Cs₄PF in Pmn2₁ was studied in MACE-MPA-0 (machine-learned potential) (remark: doubtful: it relaxed to a cell whose proportions differ from the given one's by over 8%), where its conventional cell volume (Z = 2) equals 595.9 Å³ and its volume per atom equals 49.66 Å³.
Zr5Zn4Al in P4/mmm was studied in WC (remark: doubtful: it relaxed to a cell whose proportions differ from the given one's by over 8%), where its volume of the conventional unit cell equals 179.8 Å³ and its number of formula units Z equals 1.
In2AsP in P4/mmm was studied in r²SCAN, where its unit cell volume equals 87.46 Å³ and its number of formula units Z equals 1.
Within HSE, K₂VMnF₆ in Fm-3m is found to have a volume of the conventional unit cell of 583.4 Å³ and a number of atoms in the cell of 40.
Ag2CdGeS2Se2 in Fmm2 was studied in GGA-PBEsol, where its unit cell volume equals 765.4 Å³, its number of atoms in the cell equals 32 and its volume per atom equals 23.92 Å³.
KAuC₂ in P4/mmm was studied in LDA, where its unit-cell volume (Z = 1) equals 87.03 Å³.
Within HISS+SOC, RuPd₃ in Pm-3m is found to have a volume of the conventional unit cell (Z = 1) of 57.90 Å³ and a volume per atom of 14.47 Å³.
Within SevenNet-l3i5 (machine-learned potential), YZnAsO in P4/nmm is found to have a volume of the unit cell (Z = 2) of 141.4 Å³.
HfIr₂NiSi₄ in Pm was studied in GGA-PBEsol, where its unit cell volume (8 atoms) equals 118.1 Å³.
Within r²SCAN, KLaS₂ in R-3m is found to have a unit cell volume (hexagonal axes, 12 atoms) of 350.1 Å³.
Within LDA, ordered HgS₀.₂₅Se₀.₇₅ in Cm is found to have a conventional cell volume of 446.5 Å³, a number of atoms in the cell of 16 and a volume per atom of 27.91 Å³.
CaC8O in Pmmm was studied in r2SCAN+rVV10, where its unit cell volume equals 124.0 Å³ and its number of formula units Z equals 1.
Within HSE06+D3, ordered Hf₀.₂₅Ti₀.₇₅O₂ in Cm is found to have a volume of the unit cell of 282.5 Å³ and a number of atoms in the cell of 24.
Within optB88-vdW, TaNiCo₄ in F-43m is found to have a unit cell volume (Z = 4) of 282.7 Å³.
ScZr₂Co in Pnma was studied in r²SCAN, where its unit cell volume equals 323.2 Å³ and its number of atoms in the cell equals 16.
ordered ZnS₀.₅Se₀.₅ in R-3m was studied in GGA-PBE, where its unit cell volume (hexagonal axes, 12 atoms) equals 215.7 Å³ and its volume per atom equals 17.97 Å³.
Ti₄Al₂CO in P-3m1 was studied in r²SCAN, where its conventional cell volume (8 atoms) equals 106.9 Å³.
Within r2SCAN+rVV10, caledonite (Pb₅Cu₂(CO₃)(SO₄)₃(OH)₆) is found to have a volume of the unit cell of 922.6 Å³ and a number of formula units Z of 2.
Within HSE, SrAuAs in P-6m2 is found to have a unit cell volume (3 atoms) of 75.27 Å³.
NiCr₁₁S₁₆ in C2/m was studied in r²SCAN, where its unit cell volume equals 930.7 Å³ and its number of formula units Z equals 2.
Within PBE+D3(BJ), AuSbO₂ in P4mm is found to have a unit-cell volume (Z = 1) of 58.53 Å³.
LaPtPdAl₂ in P4/nmm was studied in GGA-PBEsol, where its unit cell volume equals 191.6 Å³, its number of atoms in the cell equals 10 and its volume per atom equals 19.16 Å³.
Within GGA-PBEsol, Au4In7Sn in P-43m is found to have a volume of the unit cell of 280.9 Å³ and a number of atoms in the cell of 12.
CoCuSn₈ in C222 was studied in vdW-DF-cx, where its cell volume V equals 466.1 Å³, its number of atoms in the cell equals 20 and its volume per atom equals 23.31 Å³.
Within r2SCAN+D3(BJ), ordered Hf₀.₄Zr₀.₆S₁.₄Se₀.₆ in Cm is found to have a unit-cell volume of 704.3 Å³, a number of atoms in the cell of 30 and a volume per atom of 23.48 Å³.
Within PET-OMat-S (machine-learned potential), In₂ZrTe₃ in C2/m is found to have a conventional cell volume (Z = 4) of 775.3 Å³.
Within r2SCAN+U, Cs₂RbWF₆ in Fm-3m is found to have a conventional cell volume (40 atoms) of 840.4 Å³.
Within r²SCAN, Ag₂₄CuP₂₃S₂₄ in Cm is found to have a conventional cell volume of 2991 Å³ and a number of formula units Z of 2.
Hf₂Rh₃Pt₃B₂ in P4mm was studied in MACE-MPA-0 (machine-learned potential), where its unit cell volume equals 149.6 Å³ and its number of atoms in the cell equals 10.
MgAg₂SiS₄ in I-42m was studied in PET-OMAD-S (machine-learned potential), where its unit cell volume equals 337.3 Å³, its number of atoms in the cell equals 16 and its volume per atom equals 21.08 Å³.
Within r2SCAN+rVV10, La₂O₃Te in Immm is found to have a unit cell volume of 221.8 Å³ and a number of formula units Z of 2.
Within GGA-PBE, ordered Sn₀.₇₅Si₀.₂₅ in P3m1 is found to have a unit-cell volume of 257.4 Å³ and a number of atoms in the cell of 8.